First-principles data

formula  symmetry  theory  energy spacing of the two uppermost valence bands [eV]
Nd7S6Cl9  P2/c  r²SCAN+rVV10  0.12